According to r2SCAN+U, Li5Fe7O12 [C2] has a magnetic moment of 0.00 μB per formula unit.
According to r2SCAN+U, rhombohedral Zn$_2$BeFeSi$_2$O$_8$ [R3, rhombohedral] (remark: the magnetic order is undecided) has a magnetic moment of 1.33 μB per formula unit.
According to DFT (r2SCAN), orthorhombic Ni$_2$Pt$_2$Cu [Immm, orthorhombic] has a magnetic moment of 2.16 μB per formula unit.
According to hybrid DFT (HSE06), rhombohedral La$_3$YO$_6$ [R-3, rhombohedral] has a magnetic moment of 0.00 μB per formula unit.
At the hybrid DFT (HSE06) level, monoclinic Gd$_2$LuScO$_6$ [P2$_1$/c, monoclinic] (remark: another spin order may be lower) shows a magnetic moment of 14.0 μB per formula unit.
According to MVS, RuCo4Si5 [Cmmm] (remark: another spin order may be lower) has a magnetic moment of 3.03 μB per formula unit.
According to DFT (r2SCAN), trigonal SrRhOsO$_6$ [P312, trigonal] has a magnetic moment of 0.00 μB per formula unit.
According to hybrid DFT (HSE06), matlockite (PbClF) has a magnetic moment of 0.00 μB per formula unit.